Simulation summary

1. thortveitite-type Sc2Si2O7: hybrid DFT (HSE06) magnetic moment per atom 0.00 μ_B/atom
2. Ga8Se5S3 [Cm, #8], (100)-plane biaxial strain: -3.6%, cell clamped out of plane: HSE06@PBE calculated VBM–CBM gap 2.21 eV
3. EuIrGa2 [Cmcm, #63]: DFT-PBE ΔE_f -0.62 eV per atom
4. Ti6O11(OH)2 [C2/m, #12]: r²SCAN+rVV10 D_calc 3.29 g/cm3, energy above the convex hull of competing phases 52 meV/atom, atomisation energy per atom 6.39 eV per atom